Calculated properties

- La₂Y₂Pt₃ (space group I2₁3): r²SCAN unscreened Drude ħω_p 1.81 eV, energy of the lowest-lying plasmon 11.70 eV, −ε_1/ε_2 at 633 nm 0.61, solar absorptivity of the opaque material 41 %, luminous transmittance T_lum for a 10 nm thin film 38 %, mean imaginary part of the interband dielectric function from 800 to 2500 nm 44
- ordered Ta₀.₇₅Nb₀.₂₅Pd₂ (space group C2/m): HSE DOS near E_F (about ±0.4 eV) 0.453 states/eV per atom
- CsRbNiH4 (space group I-4m2): PET-OMat-S (machine-learned potential) C44 4.31 GPa, Poisson's ratio (Voigt–Reuss–Hill average) 0.306, longitudinal wave velocity of the polycrystalline aggregate 2.587 km s⁻¹, v_t (polycrystal) 1.367 km s⁻¹, Debye temperature from elastic constants 162.5 K
- ReTe₂ (space group P1̄), mobile holes (h⁺): r2SCAN + SOC (remark: The undoped crystal's own electrons and holes change the coefficient by 10 μV/K or more up to 10¹⁹ per cm³ at 600 K and up to 10²⁰ at 900 K, and the second set's often at heavier doping and lower temperature too. Those values hang on the gap, and on giving electrons and holes the same relaxation time. r2SCAN usually makes a gap too narrow. HSE06 gives these bands a gap of 0.81 eV) (S²σ/τ)_max at T = 300 K 10 ×10¹⁰ W/(m K² s), (S²σ/τ)_max at T = 600 K 20 ×10¹⁰ W/(m K² s), (S²σ/τ)_max at T = 900 K 27 ×10¹⁰ W/(m K² s)
- HoCu₃CrTi₃O₁₂ (space group P2/c): r2SCAN+U (remark: 4f moments left out) magnetic moment per atom 0.00 Bohr magnetons per atom
- Sr₁₄Sn₃P₁₂ (space group R3): r2SCAN+rVV10 conduction-band effective mass 2.20 m0
- LaEu₃V₄O₁₆ (space group C222): r2SCAN shifted to the HSE06 gap refractive index extrapolated to infinite wavelength 1.95, ion-clamped dielectric constant 3.81, n at 589 nm 2.00, birefringence Δn at long wavelengths 0.169, optical anisotropy Δn (589 nm) 0.191, V_d 26
- Ti2Ni2GeSi (space group R3m): LDA formation energy from the elements -0.81 eV/atom
- H₄SnNCl₃ (space group R3), at 1.5 GPa: r2SCAN+D3(BJ) min. optical phonon freq. at Γ (imag. as negative) 46.60 cm^-1
- Ca2AmNbO6 (space group Pc): HSE calculated lowest direct bandgap 3.25 eV
- C₁₄H₁₄N₄O₄ (space group P1̄), at 1 GPa: r2SCAN+D3(BJ) (remark: without LO-TO splitting) maximum zone-center phonon frequency (no LO-TO splitting) 3229 cm^-1
- Pd₅Ga₃ (space group Pbam), (010) face, terminated by a half layer of PdGa, with Pd beneath: r²SCAN specific surface energy 1.48 J/m^2
- Dy₆Ni₂Sn (space group Immm): r²SCAN elastic stiffness constant C44 25.2 GPa, elastic stiffness constant C55 24.5 GPa, elastic stiffness constant C66 25.0 GPa
- GdYbCd₂ (space group Fm3̄m): r²SCAN Gd 5d electron count per atom (filled states) 2.5, mean energy of the filled gadolinium 5d states measured from the Fermi level -1.63 eV, Gd 4f electron count per atom (filled states) 7.0, mean energy of the filled gadolinium 4f states measured from the Fermi level -5.95 eV, Yb 5d electron count per atom (filled states) 2.2, mean energy of the filled ytterbium 5d states measured from the Fermi level -2.18 eV
- Rh₂IrPd (space group R3̄m): r²SCAN interband ε_2 at 3 eV 15, interband ε_2 at 5 eV 4.2
- Mg₆Zr₂NbPb₃ (space group C2/m): r2SCAN+rVV10 DOS near E_F (about ±0.4 eV) 0.486 states/eV per atom